1. NaNO2 in Imm2: BLYP formation enthalpy -0.86 eV atom⁻¹ [measured: formation enthalpy = -358.65 kJ/mol (298 K)]